With r2SCAN+U, we obtain for double perovskite La₂FeCrO₆ in No. 148 a minimum energy spacing between the highest and second-highest valence bands near the band edge of 0.03 eV, a m_h* along the lightest direction of 3.78 m_e, a hole effective mass in the heaviest direction of 4.88 m_e and an energy separation between the highest and second-highest valence bands at the VBM k-point of 0.16 eV.
With r2SCAN+D4, we obtain for rhombohedral BiI₃ a minimum energy spacing between the highest and second-highest valence bands near the band edge of 0.01 eV, a m_h* along the lightest direction of 2.13 m_e, a hole effective mass in the heaviest direction of 2.78 m_e, an energy separation between the highest and second-highest valence bands at the VBM k-point of 0.20 eV, a heavier-carrier mean m* of 2.31 m_e and a heavier-to-lighter carrier mean effective mass ratio of 2.47.
With r2SCAN+U, we obtain for GaCrO3 in R3c a minimum energy spacing between the highest and second-highest valence bands near the band edge of 0.05 eV, a m_h* along the lightest direction of 1.73 m_e, a hole effective mass in the heaviest direction of 4.81 m_e, an energy separation between the highest and second-highest valence bands at the VBM k-point of 0.27 eV, a splitting between the spin-up and spin-down conduction band minima of 0.65 eV and an energy separation between the VBM and the opposite-spin valence band edge of 1.41 eV.
With r2SCAN+D4, we obtain for Ge₂Br in No. 164 a minimum energy spacing between the highest and second-highest valence bands near the band edge of 0.00 eV, a m_h* along the lightest direction of 0.32 m_e, a hole effective mass in the heaviest direction of 3.79 m_e, an energy separation between the highest and second-highest valence bands at the VBM k-point of 0.00 eV and an average in-plane electron effective mass of 0.08 m_e.